| Crystal | Symmetry | Theory | Magnetic moment per formula unit [μB] |
|---|---|---|---|
| KInAl2O4 | P213, cubic | r2SCAN | 0.00 |